Computed values

According to PBE0, a defect pair of a Ge dopant on a La site and a F dopant on an O site in hexagonal La$_2$O$_3$ (remark: the host may rearrange around F_O–Ge_La(-2)) has a transition level above valence band (0/-2) of 4.80 eV and a transition level above valence band (-2/-4) of 4.85 eV.
At the PBE0 level, a defect pair of a Mg dopant on an In site and a Ge dopant on an In site in c-In$_2$O$_3$ shows a transition level above valence band (+1/0) of 0.92 eV.
At the r2SCAN with HSE06 band edges level, Nb on W's site in Li4WO5 [P-1] shows a transition level above valence band (0/-1) of 1.45 eV and a transition level below conduction band (0/-1) of 3.61 eV.
According to r2SCAN with HSE06 band edges, S vacancy in YIn3S6 [P21/m] (site 2e at 0.1 0.25 0.45) (remark: further charges may be stable) has a transition level above valence band (+2/0) of 1.24 eV and a transition level below conduction band (+2/0) of 0.74 eV.
According to r2SCAN+rVV10 with HSE06 band edges, an Al dopant on a Sn site in chalcopyrite MgSnAs$_2$ has a transition level above valence band (0/-1) of 0.03 eV and a transition level below conduction band (0/-1) of 1.27 eV.
According to HSE06, Si on Sb's site in Mg4Sb2O9 [P-3c1] has a transition level above valence band (0/-1) of 1.56 eV and a transition level below conduction band (0/-1) of 3.27 eV.
At the HSE06 level, an O dopant on a P site in NaP$_{15}$ [P-1, No. 2] (site 2i at 0.11 0.91 0.35) shows a transition level above valence band (+1/-1) of 1.47 eV and a transition level below conduction band (+1/-1) of 0.57 eV.
According to HSE06, a S dopant on a P site in RuSi$_4$P$_4$ [P1, No. 1] (site 1a at 0.16 0.02 0.32) has a transition level above valence band (+1/-1) of 1.86 eV and a transition level below conduction band (+1/-1) of 0.38 eV.
At the HSE06 level, a C dopant on an O site in B-Ta$_2$O$_5$ (site 8f at 0.11 0.45 0.97) shows a transition level above valence band (+4/+2) of 3.11 eV and a transition level below conduction band (+4/+2) of 1.60 eV.
At the r2SCAN with HSE06 band edges level, As vacancy in Cd2SiAs4 [Pnma] (site 4c at 0.1 0.25 0.96) (remark: further charges may be stable) shows a transition level above valence band (-2/-3) of 0.71 eV and a transition level below conduction band (-2/-3) of 0.06 eV.
According to HSE06, a S dopant on a N site in Mg$_4$ZrN$_4$ [P-1, No. 2] (site 2i at 0.35 0.34 0.49) has a transition level above valence band (+1/0) of 2.38 eV and a transition level below conduction band (+1/0) of 0.03 eV.
At the HSE06 level, a B vacancy in Ba$_2$Sc$_2$(B$_2$O$_5$)(BO$_3$)$_2$ [C2/c, No. 15] (site 8f at 0.05 0.33 0.91) shows a transition level above valence band (-1/-3) of 2.81 eV and a transition level below conduction band (-1/-3) of 2.51 eV.